| crystal | space group | method | result |
|---|---|---|---|
| As4GaLi | No. 14 | r2SCAN+rVV10 | shear elastic modulus 19 GPa; elastic modulus 50 GPa |
| CsSbZn | No. 160 | TPSSh | calculated E_g 1.12 eV |